First-principles data

Al₂ZrSi in I4/mmm, #139 by r2SCAN meta-GGA -> volume of the conventional unit cell 133.4 Å³, number of formula units Z 2, volume per atom 16.67 Å³
Ga₇InTe₈ in P3m1, #156 by PBE+D3(BJ) -> volume of the conventional unit cell 487.0 Å³, number of formula units Z 1
C₇H₉CuMo₃N₅O₁₀ in P2₁/m, #11 by r²SCAN+rVV10 -> volume of the conventional unit cell 746.9 Å³, number of formula units Z 2
In2SnN in P63/mmc by PET-MAD-S 1.6 (machine-learned potential) -> volume of the conventional unit cell (8 atoms) 158.5 Å³
RbNa2Mg2Sb4 in P4/nmm by r2SCAN meta-GGA -> volume of the conventional unit cell (Z = 2) 547.6 Å³, volume per atom 30.42 Å³
Mg₁₁Y₂Sr₃Li₂N₁₂ in C2/m, #12 by r2SCAN meta-GGA -> volume of the conventional unit cell 788.4 Å³, number of atoms in the cell 60
Ba2MnMoO6 in Fm-3m by r2SCAN meta-GGA (remark: doubtful) -> volume of the conventional unit cell (40 atoms) 548.7 Å³
MnTcF6 in R-3 by r²SCAN+U -> volume of the conventional unit cell (hexagonal axes, Z = 3) 338.6 Å³
Al₂Ga₂SrBa in P4mm, #99 by r2SCAN meta-GGA -> volume of the conventional unit cell 158.9 Å³, number of atoms in the cell 6, volume per atom 26.48 Å³
NbAlHfN₃ in P3m1, #156 by DFT (PBEsol) -> volume of the conventional unit cell 61.36 Å³, number of atoms in the cell 6, volume per atom 10.23 Å³
CdPb₂S₂Se in P3m1, #156 by PET-OMAD-S (machine-learned potential) -> volume of the conventional unit cell (6 atoms) 146.8 Å³, volume per atom 24.47 Å³
BaAg2S2 in I4/mmm by r2SCAN meta-GGA -> volume of the conventional unit cell 229.0 Å³, number of atoms in the cell 10, volume per atom 22.90 Å³
WPtS₂Te₂ in P3m1, #156 by rev-vdW-DF2 -> volume of the conventional unit cell 132.3 Å³, number of atoms in the cell 6
SnNa₄O₄ in P-1, #2 by r2SCAN meta-GGA -> volume of the conventional unit cell 267.1 Å³, number of formula units Z 2
NiPt₂Ta in I4/mmm, #139 by r2SCAN meta-GGA -> volume of the conventional unit cell 116.1 Å³, number of atoms in the cell 8
Tl₂KCs₂F₅ in P4₂/m, #84 by r2SCAN meta-GGA -> volume of the conventional unit cell 466.4 Å³, number of atoms in the cell 20, volume per atom 23.32 Å³
Sn₇MnO₁₆ in Immm, #71 by r²SCANh -> volume of the conventional unit cell (48 atoms) 556.8 Å³, volume per atom 11.60 Å³
Lu15Co19Ni14 in R3m by r2SCAN meta-GGA -> volume of the conventional unit cell (hexagonal axes) 2076 Å³, number of formula units Z 3
CdPb₄S₄Se in R3m, #160 by MACE-MPA-0 (machine-learned potential) -> volume of the conventional unit cell (hexagonal axes) 793.0 Å³, number of atoms in the cell 30
Hf3TiS2Se6 in C2/m by HSE06+D3 -> volume of the conventional unit cell 579.2 Å³, number of formula units Z 2, volume per atom 24.14 Å³
B₆As in Cmcm, #63 by r²SCAN+rVV10 -> volume of the conventional unit cell 516.9 Å³, number of atoms in the cell 56
RhAuMnHf in F-43m, #216 by OFR2 -> volume of the conventional unit cell (16 atoms) 263.0 Å³
Li2TiF6 in Fm-3m by r2SCAN meta-GGA -> volume of the conventional unit cell (Z = 4) 435.4 Å³, volume per atom 12.09 Å³
pyrite-type PtSb2 in Pa-3 by r2SCAN meta-GGA -> volume of the conventional unit cell (Z = 4) 274.7 Å³